DFT results

- tetragonal Hf₃Au₄Sn₄ (space group I4̄2m): r2SCAN G 44 GPa, Young's modulus 115 GPa
- orthorhombic Hf₂TiCrN₄ (space group Pmm2), biaxial ε_∥ = -0.8%, (100) plane: r2SCAN density of states within about 0.2 eV of the Fermi energy 0.355 states/eV per atom, spin polarisation near the Fermi level 3.96 %, maximum spin magnetic moment on a single atom 2.698 Bohr magnetons